Task: estimate the r²SCAN+rVV10 result for a-Ti0.51Pb0.4Nb0.09O1.65 (remark: a learned potential made the glass).
Answer: Cahill-Pohl lower limit to the thermal conductivity at 300 K 0.67 W/m-K, κ_min (Cahill-Pohl, high-T limit) 0.71 W/m-K, longitudinal speed of sound 3.77 km s⁻¹ and shear sound velocity 1.93 km s⁻¹

Q: What does r²SCAN+rVV10 give for a-Ta0.55Si0.45O2.27 (remark: a learned potential made the glass)?
A: The Cahill-Pohl lower limit to the thermal conductivity at 300 K is 0.79 W/m-K, the κ_min (Cahill-Pohl, high-T limit) is 0.85 W/m-K, the longitudinal speed of sound is 4.12 km s⁻¹ and the shear sound velocity is 2.45 km s⁻¹.

Task: estimate the r²SCAN+rVV10 result for a-Zn0.71Ga0.15W0.14O1.35 (remark: a learned potential made the glass).
Answer: Cahill-Pohl lower limit to the thermal conductivity at 300 K 0.88 W/m-K, κ_min (Cahill-Pohl, high-T limit) 0.97 W/m-K, longitudinal speed of sound 4.75 km s⁻¹ and shear sound velocity 2.33 km s⁻¹

Task: estimate the r²SCAN+rVV10 result for amorphous aluminum hafnium silicon oxynitride (Al0.6Hf0.28Si0.12O0.78N0.613) (remark: a learned potential made the glass).
Answer: Cahill-Pohl lower limit to the thermal conductivity at 300 K 1.2 W/m-K, κ_min (Cahill-Pohl, high-T limit) 1.5 W/m-K, longitudinal speed of sound 6.52 km s⁻¹ and shear sound velocity 3.50 km s⁻¹

Q: What does r²SCAN+rVV10 give for a-Ge0.34S0.3Te0.23Sb0.13 (remark: a learned potential made the glass; its conductivities tend to be high)?
A: The Cahill-Pohl lower limit to the thermal conductivity at 300 K is 0.34 W/m-K, the κ_min (Cahill-Pohl, high-T limit) is 0.35 W/m-K, the longitudinal speed of sound is 2.75 km s⁻¹ and the shear sound velocity is 1.53 km s⁻¹.

Task: estimate the r²SCAN+rVV10 result for amorphous Hf88Si12 oxynitride with 50% N (remark: a learned potential made the glass).
Answer: Cahill-Pohl lower limit to the thermal conductivity at 300 K 0.95 W/m-K, κ_min (Cahill-Pohl, high-T limit) 1.1 W/m-K, longitudinal speed of sound 4.92 km s⁻¹ and shear sound velocity 2.62 km s⁻¹

Q: What does r²SCAN+rVV10 give for a-Al0.39Hf0.37Mg0.24O1.57 (remark: a learned potential made the glass)?
A: The Cahill-Pohl lower limit to the thermal conductivity at 300 K is 1.1 W/m-K, the κ_min (Cahill-Pohl, high-T limit) is 1.3 W/m-K, the longitudinal speed of sound is 5.91 km s⁻¹ and the shear sound velocity is 3.17 km s⁻¹.